r2SCAN meta-GGA run on Ga₂Al₂N₃P (Cmm2) finished: unit-cell volume = 207.6 Å³, number of atoms in the cell = 16
PET-OMAD-S (machine-learned potential) run on BaSr₃S₄ (Pm3̄m) finished: cell volume V = 224.9 Å³, number of formula units Z = 1, volume per atom = 28.11 Å³
GFN1-xTB (tight binding) run on MoZrSe4 (P-6m2) (remark: doubtful: it relaxed to a cell whose proportions differ from the given one's by over 8%) finished: volume of the unit cell = 131.8 Å³, number of formula units Z = 1
r2SCAN meta-GGA run on Ca₂Bi (I4/mmm) finished: volume of the unit cell (Z = 4) = 397.1 Å³
r²SCAN+rVV10 run on RbGdCdS₃ (Cmcm) finished: volume of the unit cell = 649.0 Å³, number of formula units Z = 4
r²SCAN+U run on RbMnBr3 (Cmcm) finished: volume of the conventional unit cell = 604.2 Å³, number of atoms in the cell = 20, volume per atom = 30.21 Å³
r2SCAN meta-GGA run on CsAuTe (Cmcm) finished: unit cell volume = 519.2 Å³, number of atoms in the cell = 12, volume per atom = 43.27 Å³
DFT (PBE) run on Mn₃Fe₂B₂ (Amm2) finished: volume of the unit cell = 134.8 Å³, number of atoms in the cell = 14, volume per atom = 9.630 Å³